{"compound": "Ba2AlSbO6", "space_group": "Fm-3m", "method": "HISS+SOC", "unit cell volume [Å³]": 495.6, "number of atoms in the cell": 40}
{"compound": "Pd5Re", "space_group": "Cmmm", "method": "optPBE-vdW", "unit cell volume (12 atoms) [Å³]": 183.1}
{"compound": "MnPS3", "space_group": "C2/m", "method": "GGA-PBE", "unit cell volume [Å³]": 475.0, "number of formula units Z": 4, "volume per atom [Å³]": 23.75}
{"compound": "ZrTiSSe3", "space_group": "P3m1", "method": "rVV10", "unit cell volume [Å³]": 141.5, "number of atoms in the cell": 6}
{"compound": "BiY2Te", "space_group": "P63/mmc", "method": "r2SCAN+rVV10", "unit cell volume [Å³]": 243.4, "number of formula units Z": 2}
{"compound": "NbTaO5", "space_group": "Pmn21", "method": "PBEsol+U", "unit cell volume [Å³]": 194.0, "number of atoms in the cell": 14, "volume per atom [Å³]": 13.85}
{"compound": "AlB2-type CrB2", "space_group": "P6/mmm", "method": "GGA-PBEsol", "unit cell volume (3 atoms) [Å³]": 22.41}
{"compound": "KMgCuO2", "space_group": "P2/c", "method": "GGA-PBEsol", "unit cell volume [Å³]": 158.9, "number of formula units Z": 2, "volume per atom [Å³]": 15.89}